Calculations on BaTe₂O₆ (space group Cmcm) with r2SCAN yield a second-order elastic constant C44 of 25.9 GPa, a second-order elastic constant C55 of 64.7 GPa and a second-order elastic constant C66 of 12.3 GPa.
With r2SCAN, we obtain for Li₇NbO₆ (space group R3) a mean atomic volume of 9.1 Å3/atom.